Formula, Symmetry, Case, measured, Functional, Remark, Enthalpy of formation [eV per atom]
Ti5NbC2As2, "Amm2, #38", -, -, mBEEF, doubtful: it includes the strain energy of another functional's geometry, -0.95
silver indium diselenide (AgInSe2), "P3m1, #156", -, AgInSe2 (I-42d): formation enthalpy -241.8 kJ/mol, DFT (PBEsol), -, -0.29
TlInSn2Bi2, "Pm, #6", superlattice period 1 + 1, -, DFT-LDA, -, 0.05
Rb2LiCmI6, "Fm-3m, #225", -, -, r2SCAN+rVV10, -, -1.55
Ba4Li3AgSb4, "Imm2, #44", -, -, r2SCAN meta-GGA, -, -1.10
MgHf2Zn6, "P6/mmm, #191", -, -, r2SCAN meta-GGA, -, -0.22
BaAgSn3, I4mm, -, -, DFT (PBEsol), -, -0.48
NbAgCoNi3, "R3m, #160", -, -, DFT-LDA, -, -0.16
La2TaPt4Si3, "P-4m2, #115", -, -, r2SCAN+SOC, -, -1.06
Sc2Rh5SiB2, "P4/mbm, #127", -, -, r2SCAN meta-GGA, -, -0.97
C8H12Cl6CuN4S2, "P-1, #2", -, -, r2SCAN+rVV10, -, -0.29
EuCuScSeS2, Cmcm, -, -, r2SCAN meta-GGA, -, -1.77
KAg(SO4)2, "P-1, #2", -, -, r2SCAN meta-GGA, -, -1.31
WAl4, "Cm, #8", -, -, optB88-vdW, -, -0.17
Ti3AsTe3, "P6_3/m, #176", -, -, r2SCAN+rVV10, -, -0.93
TaNb5, "Cmmm, #65", -, -, r2SCAN meta-GGA, -, 0.00